## Nd2AlGe6 in C2/m, #12
r²SCAN results
nearest neighbours (Ge–Ge): 2.48 Å
nearest neighbours (Al–Ge): 2.54 Å
nearest neighbours (Nd–Ge): 3.13 Å

## RbGe3P3 in Pmc21, #26
r²SCAN+rVV10 results
nearest neighbours (Ge–P): 2.31 Å
nearest neighbours (Rb–P): 3.39 Å

## Ba3Ti20O40 in C2/m, #12
r²SCAN+U results
nearest neighbours (Ti–O): 1.87 Å
nearest neighbours (Ba–O): 2.76 Å

## BaCu8Mg2V6O26 in Pm, #6
r²SCAN results
nearest neighbours (V–O): 1.65 Å
nearest neighbours (Cu–O): 1.89 Å
nearest neighbours (Mg–O): 2.00 Å
nearest neighbours (Ba–O): 2.68 Å

## Ca3BiMn4O12 in Pm, #6
r²SCAN+U results
nearest neighbours (Mn–O): 1.90 Å
nearest neighbours (Ca–O): 2.32 Å
nearest neighbours (Bi–O): 2.35 Å

## TiNb3 in P4/mmm
r²SCAN results
nearest neighbours (Nb–Nb): 2.83 Å
nearest neighbours (Ti–Nb): 2.87 Å

## SrMgSb2 in P4/nmm, #129
r²SCAN+rVV10 results
nearest neighbours (Mg–Sb): 2.87 Å
nearest neighbours (Sb–Sb): 3.16 Å
nearest neighbours (Sr–Sb): 3.43 Å

## Zr4AsTe5 in C2/m, #12
r²SCAN+rVV10 results
nearest neighbours (Zr–As): 2.65 Å
nearest neighbours (Zr–Te): 2.87 Å

## Y3MgC in Pm-3m
r²SCAN results
nearest neighbours (Y–C): 2.49 Å
nearest neighbours (Y–Mg): 3.53 Å

## Sr2CaTe3 in Immm, #71
r²SCAN+rVV10 results
nearest neighbours (Ca–Te): 3.21 Å
nearest neighbours (Sr–Te): 3.29 Å

## Sn5F12 in P21/c, #14
r²SCAN results
nearest neighbours (Sn–F): 1.94 Å

## MgFe6As4 in P-6m2
r²SCAN results
nearest neighbours (Fe–As): 2.37 Å
nearest neighbours (Mg–As): 2.82 Å